Computed values

Li3Y2PaTe6 (C2/m) was studied in r2SCAN+rVV10, where its volume of the unit cell equals 685.4 Å³ and its number of atoms in the cell equals 24.
Ni2Al3 (I4/mmm) was studied in PBEsol, where its unit-cell volume (Z = 2) equals 124.8 Å³ and its volume per atom equals 12.48 Å³.
Within r2SCAN+U, Sr3Cu2O5 (Immm) is found to have a volume of the unit cell of 279.8 Å³ and a number of atoms in the cell of 20.
Within MACE-MPA-0 (machine-learned potential), CrMnAl (I4mm) is found to have a conventional cell volume of 73.10 Å³, a number of formula units Z of 2 and a volume per atom of 12.18 Å³.
Within LDA, Sr3CaBr8 (I4/mmm) is found to have a volume of the conventional unit cell of 729.8 Å³, a number of formula units Z of 2 and a volume per atom of 30.41 Å³.
Within r2SCAN+rVV10, TiCu4As2P2 (R-3m) is found to have a unit-cell volume (hexagonal axes) of 844.0 Å³ and a number of formula units Z of 6.
CaRhH2 (P4/mmm) was studied in r2SCAN, where its volume of the conventional unit cell (4 atoms) equals 45.68 Å³.
Within PBEsol, Ag2Rh2Pt5 (Imm2) is found to have a conventional cell volume (Z = 2) of 269.9 Å³ and a volume per atom of 14.99 Å³.
HfCo6Si4 (P-6m2) was studied in r2SCAN, where its volume of the unit cell equals 128.0 Å³ and its number of atoms in the cell equals 11.
cubic lead hafnate (Pm-3m) was studied in PET-OMat-S (machine-learned potential), where its volume of the unit cell (Z = 1) equals 71.62 Å³ and its volume per atom equals 14.32 Å³.
Within PET-MAD-S 1.6 (machine-learned potential), ScNbGe (I4/mmm) is found to have a unit-cell volume (Z = 4) of 229.0 Å³.
Within AM05, Sn2SeS (I41/amd) is found to have a conventional cell volume of 413.1 Å³ and a number of formula units Z of 4.
KHgAs (P63/mmc) was studied in r2SCAN, where its unit cell volume (Z = 2) equals 179.2 Å³ and its volume per atom equals 29.87 Å³.
ordered KBa1.5Sr1.5 (R3m) was studied in PBE, where its unit cell volume (hexagonal axes, 24 atoms) equals 1502 Å³ and its volume per atom equals 62.57 Å³.
NbAs (I41md) was studied in PBEsol, where its volume of the conventional unit cell (Z = 4) equals 137.0 Å³.
Within PBEsol, Al2GaN3 (P-3m1) is found to have a volume of the conventional unit cell of 51.90 Å³ and a number of formula units Z of 1.
ZrGe3O8 (C2/m) was studied in PBEsol, where its volume of the unit cell equals 245.7 Å³, its number of formula units Z equals 2 and its volume per atom equals 10.24 Å³.
Within r2SCAN, La10Au3As8O10 (I4/m) is found to have a cell volume (Z = 2) of 1313 Å³.
Within PET-MAD-S 1.6 (machine-learned potential), matlockite-type CaFCl is found to have a volume of the conventional unit cell of 103.0 Å³, a number of atoms in the cell of 6 and a volume per atom of 17.17 Å³.
Within r2SCAN, LiAl2SbO6 (R3) is found to have a cell volume (hexagonal axes) of 282.9 Å³, a number of atoms in the cell of 30 and a volume per atom of 9.430 Å³.
Within HSE06+D3, TaSe7F48 (R-3) is found to have a cell volume V (hexagonal axes) of 2503 Å³ and a number of atoms in the cell of 168.
Sc4Cu3Ga (R-3m) was studied in r2SCAN, where its unit cell volume (hexagonal axes) equals 417.8 Å³ and its number of atoms in the cell equals 24.
WSSe (P3m1) was studied in r2SCAN+D3(BJ), where its unit cell volume equals 173.1 Å³, its number of formula units Z equals 3 and its volume per atom equals 19.23 Å³.
Within PET-OMat-S (machine-learned potential), CoFe (Imma) is found to have a unit cell volume of 91.36 Å³ and a number of formula units Z of 4.
Within r2SCAN+rVV10, Cd3As2 (cadmium arsenide) (I-42d) is found to have a conventional cell volume (20 atoms) of 510.8 Å³.
Cr2Zn (I4/mmm) was studied in LDA (remark: not the ground state; doubtful), where its unit-cell volume (6 atoms) equals 70.32 Å³.
Within rev-vdW-DF2, HfI4 (hafnium tetraiodide) (P2/c) is found to have a cell volume of 411.7 Å³ and a number of formula units Z of 2.
MnFePdNi (P3m1) was studied in MACE-MPA-0 (machine-learned potential), where its volume of the unit cell equals 49.80 Å³ and its number of atoms in the cell equals 4.
WMoCSi (P3m1) was studied in MACE-MPA-0 (machine-learned potential), where its unit cell volume equals 49.89 Å³ and its number of formula units Z equals 1.
Within r2SCAN, Sr4ScO5 (P-3m1) is found to have a conventional cell volume (Z = 1) of 155.1 Å³ and a volume per atom of 15.51 Å³.
perovskite lanthanum vanadite (Pnma) was studied in r2SCAN (remark: not the ground state), where its unit cell volume equals 241.5 Å³, its number of formula units Z equals 4 and its volume per atom equals 12.08 Å³.
Mo3Rh5 (Amm2) was studied in N12, where its unit cell volume (Z = 2) equals 226.7 Å³.